hafnium ditelluride [P-3m1]
functional: PBE+D3(BJ)
unit-cell volume: 85.20 Å³
number of formula units Z: 1
volume per atom: 28.40 Å³

Rh4As2P3Te3 [R3]
functional: r2SCAN
unit cell volume (hexagonal axes): 659.5 Å³
number of formula units Z: 3

SnHf4S5Se5 [P3m1]
functional: rVV10
volume of the unit cell: 367.4 Å³
number of atoms in the cell: 15
volume per atom: 24.49 Å³

SrBaF4 [P4/mmm]
functional: PBE
volume of the unit cell (6 atoms): 112.2 Å³

In3BP4 [Pmm2]
functional: PBEsol
volume of the conventional unit cell (8 atoms): 169.9 Å³

Al7Ti3 [C2/m]
functional: r2SCAN
unit cell volume: 313.3 Å³
number of atoms in the cell: 20
volume per atom: 15.67 Å³

Ba2GdInTe5 [Cmc21]
functional: RPBE
cell volume: 1428 Å³
number of formula units Z: 4

Sn2HfS5Se [Cm]
functional: r2SCAN+D3(BJ)
unit cell volume (Z = 2): 424.2 Å³

copper(II) chloride [Pnnm]
functional: r2SCAN+rVV10
conventional cell volume: 126.8 Å³
number of formula units Z: 2

Sn3GeS4 [P2/c]
functional: PBEsol
conventional cell volume: 363.1 Å³
number of formula units Z: 2

CoFeB2 [Pmn21]
functional: PBE
volume of the unit cell (8 atoms): 62.95 Å³

Zr3Sr4O10 [I4/mmm]
functional: PBEsol
unit-cell volume (34 atoms): 496.1 Å³
volume per atom: 14.59 Å³

V [Im-3m]
functional: r2SCAN
conventional cell volume: 26.95 Å³
number of atoms in the cell: 2
volume per atom: 13.47 Å³

IrCo3Zr4 [Pmmm]
functional: r2SCAN
unit-cell volume (Z = 1): 135.4 Å³

NbCa3O5 [Cmc21]
functional: r2SCAN
unit cell volume: 475.2 Å³
number of atoms in the cell: 36
volume per atom: 13.20 Å³

PdRb2S2 [Cmc21]
functional: r2SCAN
volume of the conventional unit cell (20 atoms): 546.8 Å³